Compound & Symmetry & Case & Theory & max. power factor/τ (T = 300 K) [×10¹⁰ W/(m K² s)] & max. power factor/τ (T = 600 K) [×10¹⁰ W/(m K² s)] & max. power factor/τ (T = 900 K) [×10¹⁰ W/(m K² s)] \\
\hline
AgCuGa2Se4 & #82 & p-type conduction & HSE06+SOC & 9.0 & 31 & 53 \\